Computed values

A random alloy of MoS1.872O0.128 (space group R3m) was studied in r2SCAN+rVV10, where its mean nearest-neighbor Mo–S bond distance equals 2.40 Å and its mean nearest-neighbor Mo–O bond distance equals 2.06 Å.
Within r²SCAN, TaV2C (space group P63/mmc) is found to have a magnetic moment per atom of 0.0 Bohr magnetons per atom.
Within r²SCAN, La4MgIn (space group C2/m) is found to have an elastic constant C46 of -1.2 GPa.
Within r²SCAN, V6SiSb (100) (space group Pm-3) (top layer V, then V2Si) is found to have a work function of 3.8 eV.
Within r²SCAN, Cs3Na2CuF9 (space group P-3m1) is found to have a ΔEf of -2.5 eV per atom.
amorphous Ni50Ti50 was studied in r²SCAN (remark: a learned potential made the glass), where its phonon heat capacity Cv(100 K) in the harmonic approximation equals 0.267 kJ/(kg K), its phonon heat capacity Cv(150 K) in the harmonic approximation equals 0.354 kJ/(kg K), its phonon heat capacity Cv(200 K) in the harmonic approximation equals 0.397 kJ/(kg K), its phonon heat capacity Cv(250 K) in the harmonic approximation equals 0.421 kJ/(kg K), its phonon heat capacity Cv(300 K) in the harmonic approximation equals 0.434 kJ/(kg K) and its phonon heat capacity Cv(400 K) in the harmonic approximation equals 0.448 kJ/(kg K).
Bi(0001) deposited on HfGeO4(001) (scheelite type) was studied in r2SCAN+rVV10 with HSE06 band edges, where its electron barrier height equals 1.97 eV.
Within r2SCAN+rVV10, Rb2CaThS4 (space group P2/m) is found to have an effective mass of holes at an angle of 17° to [101] of 0.95 m_e, a hole effective mass along b of 1.5 m_e and an effective mass of holes at an angle of 11° to [10−1] of 3.2 m_e.
RaSrBr4 (space group R-3m) (+1% biaxial strain parallel to (0001)) was studied in HSE06, where its calculated band gap Eg equals 5.2 eV.
ScMnFeSi2 (space group I-4m2) was studied in r²SCAN, where its elastic shear modulus equals 71.5 GPa, its Young's modulus (Y) equals 183 GPa, its Poisson's ratio (μ) equals 0.28, its density equals 4.91 g/cc, its K equals 137 GPa and its elastic anisotropy index Aᵁ equals 1.7.
Y8GaTe4S3 (space group R-3m) was studied in r2SCAN+rVV10, where its average partial charge on yttrium by Bader partitioning equals 1.67 e, its average partial charge on gallium by Bader partitioning equals -2.28 e, its average partial charge on tellurium by Bader partitioning equals -1.44 e and its average partial charge on sulfur by Bader partitioning equals -1.77 e.
Within r²SCAN, Li2CdGeCl6 (space group R3) is found to have a ΔEf of -1.5 eV per atom.
Within r²SCAN, Cu2GaAlSe4 (space group I-4) is found to have an in-plane (ab) electron effective mass of 0.14 m_e and an electron effective mass along c of 0.13 m_e.
Within r²SCAN, NH4CsCl2 (space group I41/amd) is found to have a mean Bader atomic volume of cesium of 40.0 Å³, a mean Bader atomic volume of nitrogen of 16.0 Å³, a mean Bader atomic volume of hydrogen of 3.5 Å³ and a mean Bader atomic volume of chlorine of 40.0 Å³.
The (001) surface of PrP3O9 (space group C2221) (ending in half a plane of O over O and PO3, from the bulk band edges) was studied in r²SCAN (remark: 4f levels left out), where its surface electron affinity χ equals 1.6 eV.
Al0.0625Ga0.9375Sb/In0.4375Ga0.5625P0.3125Sb0.6875 on GaSb(001) was studied in HSE06 + SOC, where its VBO (Al0.0625Ga0.9375Sb − In0.4375Ga0.5625P0.3125Sb0.6875) equals 0.084 eV and its calculated band gap of Al0.0625Ga0.9375Sb equals 0.640 eV.